Calculations on Hf<sub>6</sub>NTe<sub>2</sub> (P2<sub>1</sub>2<sub>1</sub>2, no. 18) with DFT (r2SCAN) yield a total magnetic moment per formula unit of 0.00 μB.
With DFT (r2SCAN), we obtain for ReFeTh<sub>2</sub>B<sub>8</sub> (Amm2, no. 38) (remark: another spin order may be lower) a total magnetic moment per formula unit of 2.54 μB.
With DFT (PBE), we obtain for manganese aluminum (MnAl) (Pm-3m, no. 221) (remark: another spin order may be lower) a total magnetic moment per formula unit of 1.87 μB.
Calculations on Ga<sub>4</sub>Cu<sub>3</sub>LaO<sub>12</sub> (Im-3, no. 204) with DFT (r2SCAN) yield a total magnetic moment per formula unit of 0.00 μB.
Calculations on BaCuF (R-3m) with DFT (r2SCAN) yield a total magnetic moment per formula unit of 0.00 μB.
With DFT (LDA), we obtain for B2 PdMn (remark: not the ground state) a total magnetic moment per formula unit of 4.31 μB.
With vdW-DF3-opt2, we obtain for Ba2RhCu (P63/mmc) a total magnetic moment per formula unit of 0.00 μB.
Calculations on In<sub>2</sub>Hf<sub>4</sub>C<sub>3</sub> (P-3m1, no. 164) with DFT (r2SCAN) yield a total magnetic moment per formula unit of 0.00 μB.
Calculations on potassium osmate (K<sub>2</sub>OsO<sub>4</sub>) (Pbam, no. 55) with r2SCAN+rVV10 yield a total magnetic moment per formula unit of 0.00 μB.
Calculations on ZnV<sub>2</sub>C MAX phase with DFT (r2SCAN) yield a total magnetic moment per formula unit of 0.00 μB.
Calculations on NpBi<sub>6</sub>O<sub>12</sub> (R-3, no. 148) with hybrid DFT (HSE06) (remark: the magnetic order is undecided) yield a total magnetic moment per formula unit of 1.00 μB.
With r2SCAN+rVV10, we obtain for VLiRb<sub>2</sub>O<sub>4</sub> (Pc, no. 7) a total magnetic moment per formula unit of 0.00 μB.
With r2SCAN+U, we obtain for Cr<sub>8</sub>Cu<sub>7</sub>SbO<sub>32</sub> (P-1, no. 2) (remark: the magnetic order is undecided) a total magnetic moment per formula unit of 4.00 μB.
Calculations on Mo<sub>2</sub>Zr<sub>5</sub>Ge<sub>2</sub>C<sub>6</sub> (P6<sub>3</sub>/mmc, no. 194) with DFT (r2SCAN) yield a total magnetic moment per formula unit of 0.00 μB.
With DFT (r2SCAN), we obtain for Ni<sub>4</sub>MgAc (F-43m, no. 216) a total magnetic moment per formula unit of 0.77 μB.
Calculations on YSbTe4 (P4/nmm) with r2SCAN+rVV10 yield a total magnetic moment per formula unit of 0.00 μB.